{"formula": "ScSi2", "sg": "P2_1/m", "xc": "DFT (PBEsol)", "conventional cell volume (6 atoms) [Å³]": 97.30, "volume per atom [Å³]": 16.22}
{"formula": "low carnegieite (NaAlSiO4)", "xc": "r²SCAN+rVV10", "conventional cell volume (56 atoms) [Å³]": 730.8, "volume per atom [Å³]": 13.05}
{"formula": "PtSe2", "sg": "R-3m", "xc": "r²SCAN+D4", "conventional cell volume (hexagonal axes, Z = 3) [Å³]": 227.6}
{"formula": "Ta3Si4", "sg": "I4/mmm", "xc": "r2SCAN meta-GGA", "conventional cell volume (Z = 2) [Å³]": 212.3, "volume per atom [Å³]": 15.16}
{"formula": "AgZrCl7", "sg": "P-1", "xc": "r²SCAN+rVV10", "conventional cell volume (Z = 2) [Å³]": 475.2}
{"formula": "Ag4Br2Cl5", "sg": "P-1", "xc": "r²SCAN+rVV10", "conventional cell volume (11 atoms) [Å³]": 279.1}
{"formula": "ScAu2", "sg": "I4/mmm", "xc": "vdW-DF3-opt2", "conventional cell volume [Å³]": 109.2, "number of formula units Z": 2, "volume per atom [Å³]": 18.20}
{"formula": "UNi", "sg": "I2_13", "xc": "r2SCAN meta-GGA", "conventional cell volume [Å³]": 255.5, "number of formula units Z": 8, "volume per atom [Å³]": 15.97}
{"formula": "Ca2AgBiS4", "sg": "Fmmm", "xc": "r2SCAN meta-GGA", "conventional cell volume [Å³]": 1462, "number of atoms in the cell": 64}
{"formula": "GeZrTi2O8", "sg": "Cmm2", "xc": "DFT (PBEsol)", "conventional cell volume (Z = 2) [Å³]": 257.4, "volume per atom [Å³]": 10.73}
{"formula": "CsPaO3", "sg": "Pm-3m", "xc": "r2SCAN meta-GGA", "conventional cell volume [Å³]": 86.95, "number of atoms in the cell": 5, "volume per atom [Å³]": 17.39}
{"formula": "MgNi21Pt42Ag8", "sg": "P3m1", "xc": "r2SCAN meta-GGA", "conventional cell volume (Z = 1) [Å³]": 1038}
{"formula": "PdSiTe", "sg": "Pca2_1", "xc": "DFT (PBEsol)", "conventional cell volume (Z = 4) [Å³]": 235.3, "volume per atom [Å³]": 19.61}
{"formula": "In3BNAs3", "sg": "Cm", "xc": "PET-MAD-S 1.6 (machine-learned potential)", "conventional cell volume (16 atoms) [Å³]": 340.9, "volume per atom [Å³]": 21.31}
{"formula": "CsAsO2", "sg": "Pbcm", "xc": "r2SCAN meta-GGA", "conventional cell volume (16 atoms) [Å³]": 363.4, "volume per atom [Å³]": 22.71}
{"formula": "4H-SiC", "xc": "DFT (PBEsol)", "conventional cell volume (8 atoms) [Å³]": 82.81, "volume per atom [Å³]": 10.35}
{"formula": "MnCoAgGe", "sg": "F-43m", "xc": "PET-OMat-S (machine-learned potential)", "conventional cell volume (16 atoms) [Å³]": 227.9}
{"formula": "alpha-quartz GeO2", "sg": "P3_121", "xc": "vdW-DF3-opt2", "conventional cell volume (9 atoms) [Å³]": 121.4}
{"formula": "tistarite (Ti2O3)", "xc": "DFT-LDA", "conventional cell volume (hexagonal axes) [Å³]": 297.1, "number of atoms in the cell": 30}
{"formula": "C6H11AuCl2S3", "sg": "P2_12_12_1", "xc": "optB88-vdW", "conventional cell volume (Z = 4) [Å³]": 1130, "volume per atom [Å³]": 12.29}
{"formula": "BaAg6Cl12", "sg": "R-3", "xc": "r²SCAN+rVV10", "conventional cell volume (hexagonal axes, Z = 3) [Å³]": 1349}
{"formula": "RuRh4In5", "sg": "P4/mmm", "xc": "r2SCAN meta-GGA", "conventional cell volume [Å³]": 164.3, "number of formula units Z": 1}
{"formula": "Nb3Sn", "sg": "Pm-3m", "xc": "PET-OMAD-S (machine-learned potential)", "conventional cell volume (4 atoms) [Å³]": 72.97}
{"formula": "TaRhPtZn", "sg": "I-4m2", "xc": "optB86b-vdW", "conventional cell volume (Z = 2) [Å³]": 119.4}
{"formula": "Ga4TeSeS2", "sg": "Fmm2", "xc": "DFT (PBEsol)", "conventional cell volume (32 atoms) [Å³]": 721.5}
{"formula": "CsKSn2F6", "sg": "R3", "xc": "r²SCAN+rVV10", "conventional cell volume (hexagonal axes) [Å³]": 623.1, "number of formula units Z": 3}
{"formula": "ordered Hf0.25Zr0.75N", "sg": "P-6m2", "xc": "DFT (PBEsol)", "conventional cell volume [Å³]": 93.48, "number of atoms in the cell": 8}
{"formula": "NaFeF3", "sg": "Cmcm", "xc": "DFT (PBE)", "conventional cell volume (Z = 4) [Å³]": 245.6}
{"formula": "Ti3Nb3Pt2", "sg": "R32", "xc": "DFT (PBEsol)", "conventional cell volume (hexagonal axes, Z = 3) [Å³]": 386.5}
{"formula": "CsCdAs3O6", "sg": "R3", "xc": "DFT-LDA", "conventional cell volume (hexagonal axes) [Å³]": 593.4, "number of formula units Z": 3}
{"formula": "MgBe2F6", "sg": "C2", "xc": "r2SCAN meta-GGA", "conventional cell volume (Z = 2) [Å³]": 308.2}
{"formula": "Cs2GeClBr5", "sg": "I4mm", "xc": "DFT (PBEsol)", "conventional cell volume [Å³]": 594.3, "number of formula units Z": 2}